Ta5W2 (R-3m) was studied in r2SCAN meta-GGA, where its photon-energy span of the hyperbolic band equals 0.00 eV, its C*ab equals 1, its CIELAB lightness equals 75.7, its redness (a*) equals 0.00, its b* equals 0.0 and its smallest principal value of ħω_p equals 5.93 eV.
In₂SnSTe₂ (P3m1) was studied in HSE06 hybrid DFT (remark: doubtful: it relaxed to a cell whose proportions differ from the given one's by over 8%), where its bulk modulus K equals 31 GPa.
WCo₃ (P-6m2) was studied in r2SCAN meta-GGA, where its volumetric mass density equals 12.21 g/cm^3, its energy relative to competing phases equals 305 meV atom⁻¹, its E_coh equals 5.23 eV atom⁻¹ and its Fermi-level density of states equals 0.93 per eV per atom.
Within r²SCAN with HSE06 band edges, a N interstitial (Nᵢ) in GaAl₂N₃ (Cm) (remark: further charges may be stable) is found to have an E_ZPL (electron capture, initial charge 0) of 1.61 eV, a reorganization energy for electron capture by the q = 0 defect of 1.00 eV, a mean phonon energy ħω for electron capture at q = 0 of 78 meV, a Huang–Rhys factor (lower bound) for electron capture in the 0 charge state of 12.8 and a classical electron capture barrier for charge state 0 of 0.09 eV.
Within PBEsol+DMFT, CrGa₃ (I4/mmm) (remark: not the ground state) is found to have a calculated E_gap of 0.0 eV.
An O-site vacancy (VO) in Ga₂GeO₅ (Pnnm) (at (x, y, z) = (0.07, 0.14, 0), Wyckoff 4g) was studied in r²SCAN with HSE06 band edges (remark: further charges may be stable; The perfect crystal gains by a distortion that a defect or a carrier set off in another calculation, so it is probably unstable at 0 K, and these numbers are for the undistorted form), where its ZPL energy for hole capture by the 0 charge state equals 3.16 eV, its relaxation energy for hole capture in charge state 0 equals 1.42 eV, its average vibrational quantum for hole capture by a center of charge 0 equals 47 meV, its lower-bound Huang-Rhys factor for capture of a hole by the defect with charge 0 equals 30.2, its crossing-point barrier for nonradiative multiphonon hole capture by the center in charge state 0 equals 0.53 eV and its photoluminescence peak energy for radiative recombination of a valence-band hole with the defect in charge state 0 equals 1.74 eV.
Within r2SCAN meta-GGA, CuRu₂(P₂O₇)₂ (P-1) is found to have a net magnetization of 0.1 μB/atom.
Bi₂O₂Se(103) [I4/mmm] grown on RbO(001) [Immm] was studied in r²SCAN+rVV10 with HSE06 band edges, where its valence-band edge of Bi₂O₂Se above that of RbO equals -0.65 eV.
Ca3InP3 (Pnma) was studied in r2SCAN meta-GGA, where its hole effective mass along b equals 0.29 mₑ, its hole effective mass along [001] equals 1.0 mₑ and its hole effective mass along a equals 1.2 mₑ.
Within r²SCAN+rVV10, P-3m1 SiTe2(01-11) on Fm-3m Li2Se(111), fit 2 is found to have a shortest distance across the interface of 2.86 Å and a dipole potential step across the interface of 0.0967 eV.
FeAsP (P21/c) (at 300 K) was studied in r2SCAN meta-GGA, where its lattice thermal conductivity κL of an individual 100 nm crystallite along the a axis equals 14 W/(m·K), its lattice thermal conductivity κL of an individual 100 nm crystallite along the b axis equals 19 W/(m·K) and its intragrain lattice thermal conductivity along c for a grain size of 100 nm equals 17 W/(m·K).
Y₄Mg₃Ru (P4/mmm) was studied in r2SCAN meta-GGA, where its unscreened free-carrier plasma energy ħω_p equals 3.31 eV, its smallest principal Drude plasma energy ħω_p equals 3.16 eV, its lowest plasmon energy equals 11.60 eV, its LSPR quality factor −ε′/ε″ (λ = 633 nm) equals 0.11, its solar absorptivity of the opaque material equals 43 % and its T_lum (film thickness 10 nm) equals 31 %.
Within r²SCAN+U, a random alloy of YV0.625Al0.375O3 (Pnma) is found to have a heat of formation of -3.4 eV atom⁻¹.
Within r2SCAN meta-GGA, TiCoRuSn (F-43m) is found to have a reflectance dip wavelength of 670 nm and a dip reflectance of 42 %.
Within r2SCAN meta-GGA, Hf₃Ni₂Au₃ (P-62m) is found to have a main component Vzz of the EFG tensor at Hf of 9.28 ×10²¹ V/m², a Hf NQCC (absolute value) of 756 MHz, a main component Vzz of the EFG tensor at Ni of 4.98 ×10²¹ V/m² and an EFG asymmetry parameter η at the Ni site of 0.00.
RbZn₄P₂Bi (R-3m) (at the lattice parameters of RbCd₄P₂Bi) was studied in r2SCAN meta-GGA, where its mean NN distance equals 2.678 Å and its average first-shell bond length around the Zn site equals 2.554 Å.
Ga7NAs6 (R3m) was studied in r2SCAN meta-GGA, where its heat of formation equals -0.3 eV atom⁻¹.
Within r2SCAN meta-GGA, MoFe4 (I4/m) is found to have a heat of formation of 0.1 eV atom⁻¹.
Within r2SCAN meta-GGA, LaSnO(102) surface (P4/nmm) (remark: on (102), N next to La, H to O) is found to have an E_ads(dissociated NH₃, adjacent fragments, r2SCAN) of -0.62 eV.
P-type carriers in SrGa₂B₂O₇ (Cmcm) was studied in HSE06 with spin–orbit coupling, where its peak relaxation-time-normalized power factor at 300 K equals 16 ×10¹⁰ W/(m K² s), its peak relaxation-time-normalized power factor at 600 K equals 25 ×10¹⁰ W/(m K² s) and its peak relaxation-time-normalized power factor at 900 K equals 27 ×10¹⁰ W/(m K² s).
Within r²SCANh, Ba₃₂Ti₇SiN₃₂ (P1) is found to have a net magnetization of 0.0 μB/atom.
Within r2SCAN meta-GGA, NiRhPt2 (P4/mmm) is found to have a magnetisation μ0M of 0.40 T and a spin polarization at the Fermi level of -40 %.
Hg on the Zn site (HgZn) in HgZnSe₂ (I-42d) (defect formation energy minimized over growth conditions) was studied in r²SCAN+rVV10 with HSE06 band edges, where its formation energy (charge +2, Fermi level at VBM) equals 0.70 eV and its formation energy (charge 0, Fermi level at VBM) equals 0.17 eV.
Within r2SCAN meta-GGA, SrPb2Cl6 (Pnnm) is found to have a self-trapped electron level depth of 2.59 eV, a self-trapping energy EST for electrons of 0.99 eV and a self-trapping energy of a metal- or metalloid-centered electron polaron of 0.99 eV.